Computed values

compound	space group	theory	absorption cross section per unit volume of a small sphere in water from 400 to 700 nm [μm²/μm³]	absorption cross section per unit volume of a small sphere in water from 700 to 1350 nm [μm²/μm³]
La2IrCu	P21/m	r²SCAN	15	7.1
La3Ir2Si4	C2/m	r²SCAN	15	5.5
LaCu3Al5	Cmcm	r²SCAN	12	3.7
La2Mg4NiPt	Amm2	r²SCAN	18	5.4
Hf5Ge3N	P63/mcm	r²SCAN	11	5.8
LaYCuZn	P4mm	r²SCAN	21	6.5
Zr2Sn3	C2/m	r²SCAN	10	4.0
Ti4AgIn	Cmmm	r²SCAN	14	3.9
Fe2MnAl	P4/mmm	r²SCAN	16	4.0
Nb3NiB7	Cmcm	r²SCAN	15	4.1
rock salt thulium antimonide	-	r2SCAN+rVV10	12	4.2
CoSn2 (cobalt distannide)	C2/m	r²SCAN	11	5.0